Calculated properties

Task: estimate the r2SCAN-L result for tetragonal intermetallic Ti4IrPt (P4/mmm, tetragonal).
Answer: volume of the conventional unit cell (6 atoms) 94.12 Å³